Calculated properties

Crystal & Symmetry & System & Method & Result \\
\hline
Na2Cu2TeO6 & C2/m & at 600 K & r2SCAN & median speed (heat carriers along the best direction) 2.9 km/s; median lifetime (heat carriers along the best direction) 2.9 ps \\
Ti2GeSi3 & Pmmn, no. 59 & 600 K & r2SCAN & median speed (heat carriers along the best direction) 2.5 km/s; median lifetime (heat carriers along the best direction) 3.3 ps \\
rhombohedral indium monoselenide & - & 300 K & r2SCAN+rVV10 & median speed (heat carriers along the worst direction) 0.90 km/s; median lifetime (heat carriers along the worst direction) 71 ps \\
TiRb2TeO6 & R3, no. 146 & 600 K & r2SCAN & median speed (heat carriers along the worst direction) 1.6 km/s; median lifetime (heat carriers along the worst direction) 4.1 ps \\
ZnBaB2O5 & C2, no. 5 & 300 K & r2SCAN & median speed (heat carriers along the best direction) 2.5 km/s; median lifetime (heat carriers along the best direction) 7.1 ps \\
Rb2Al2Sb2O7 & P-3m1 & at 600 K & r2SCAN & median speed (heat carriers along the worst direction) 1.7 km/s; median lifetime (heat carriers along the worst direction) 3.4 ps \\
InGeSe3 & P-31m, no. 162 & 600 K & r2SCAN+rVV10 & median speed (heat carriers along the best direction) 1.9 km/s; median lifetime (heat carriers along the best direction) 7.0 ps \\
La4O4S3 & Amm2, no. 38 & 300 K & r2SCAN & median speed (heat carriers along the best direction) 1.9 km/s; median lifetime (heat carriers along the best direction) 9.7 ps \\
Pd3Nb2Se8 & Pbam, no. 55 & 600 K & r2SCAN & median speed (heat carriers along the best direction) 2.0 km/s; median lifetime (heat carriers along the best direction) 14 ps \\
InAsS & P21/m, no. 11 & 300 K & r2SCAN+rVV10 & median speed (heat carriers along the best direction) 1.7 km/s; median lifetime (heat carriers along the best direction) 2.0 ps \\
Sn4Cu3SrO12 & Im-3, no. 204 & 600 K & r2SCAN & median speed (heat carriers) 3.3 km/s \\
magnesium titanate & P-1, no. 2 & 600 K & r2SCAN & median speed (heat carriers along the worst direction) 2.1 km/s; median lifetime (heat carriers along the worst direction) 5.1 ps \\
Sr2Cu3O4Cl2 & I4/mmm & at 300 K & r2SCAN & median speed (heat carriers along the best direction) 2.3 km/s; median lifetime (heat carriers along the best direction) 5.4 ps \\
ZnTbCsSe3 & Cmcm, no. 63 & 300 K & r2SCAN+rVV10 & median speed (heat carriers along the best direction) 1.3 km/s; median lifetime (heat carriers along the best direction) 10 ps \\
BaSc2S4 & Pnma & at 300 K & r2SCAN & median speed (heat carriers along the worst direction) 2.4 km/s; median lifetime (heat carriers along the worst direction) 20 ps \\
TaCuRb2S4 & Fddd, no. 70 & 300 K & r2SCAN+rVV10 & median speed (heat carriers along the worst direction) 1.1 km/s; median lifetime (heat carriers along the worst direction) 11 ps \\
V4S9Br4 & P4/nmm, no. 129 & 300 K & r2SCAN+rVV10 & median speed (heat carriers along the best direction) 1.4 km/s; median lifetime (heat carriers along the best direction) 14 ps \\
manganese metasilicate & Pbcn, no. 60 & 300 K & r2SCAN+U & median speed (heat carriers along the best direction) 2.4 km/s; median lifetime (heat carriers along the best direction) 0.89 ps \\
V5KS8 & Cm, no. 8 & 300 K & r2SCAN & median speed (heat carriers along the worst direction) 2.0 km/s; median lifetime (heat carriers along the worst direction) 15 ps \\
K6Si2O7 & P21/c, no. 14 & 300 K & r2SCAN & median speed (heat carriers) 2.5 km/s \\
AuAsS & Pca21, no. 29 & 600 K & r2SCAN+rVV10 & median speed (heat carriers along the best direction) 2.0 km/s; median lifetime (heat carriers along the best direction) 20 ps \\
WZn2AgO6 & P1, no. 1 & 300 K & r2SCAN & median speed (heat carriers along the best direction) 1.8 km/s; median lifetime (heat carriers along the best direction) 8.1 ps \\
α-calcium chromite & - & 300 K & r2SCAN+U & median speed (heat carriers along the best direction) 3.6 km/s; median lifetime (heat carriers along the best direction) 11 ps \\
lithium dihydrogen phosphate & Pna21, no. 33 & 300 K & r2SCAN & median speed (heat carriers) 2.8 km/s \\